First-principles data

| Formula | Symmetry | Functional | Remark | Energy relative to the composition-weighted average of PbTe and PbS in their Fm-3m forms [meV/atom] |
|---|---|---|---|---|
| ordered PbTe$_{0.75}$S$_{0.25}$ | Pm-3m, no. 221 | PBE | doubtful: the cell and its end members may not have kept one structure | 56.55 |